DFT results

tetragonal LaSbTe (P4/nmm) / r²SCAN+rVV10 / magnetic moment per formula unit 0.00 μB
monoclinic LiCu3SeS (P2_1) / r2SCAN / magnetic moment per formula unit 0.00 μB
triclinic Al2Te2O5(TeO3)2 (P1) / HSE06 / magnetic moment per formula unit 0.00 μB
hexagonal In3WN5 (P6_3/mmc) / r2SCAN / total spin moment per formula unit 0.00 μB
triclinic Ge4SeS3 (P-1) / r²SCAN+D4 / magnetic moment 0.00 μB/formula unit
tetragonal MnFeSn4 (I4/mcm) / r2SCAN / total spin moment 0.00 μB per formula unit
trigonal lithium niobate (P31c) / HSE06 / magnetic moment per formula unit 0.00 μB
monoclinic Ba2CaTaO5(OH) (Cm) / r2SCAN / total magnetization per formula unit 0.00 μ_B